{"formula": "A-type Y₂O₃", "sg": "P3̄m1", "case": "La_Y center", "xc": "r2SCAN with HSE06 band edges", "E_ZPL (electron capture, initial charge +1) [eV]": 5.21, "lattice reorganization energy λ (e⁻ capture, initial q = +1) [eV]": 1.55, "average vibrational quantum for electron capture by a centre of charge +1 [meV]": 45, "lower limit of the Huang-Rhys parameter for electron capture at q = +1": 34.7, "classical barrier for electron capture by multiphonon emission at a center of charge +1 [eV]": 2.17, "PL peak position for radiative electron capture by the +1 charge state [eV]": 3.67}